Calculated properties

GaCl<sub>2</sub> (Pnna); r2SCAN+rVV10; conventional cell volume 630.2 Å³; number of atoms in the cell 24; volume per atom 26.26 Å³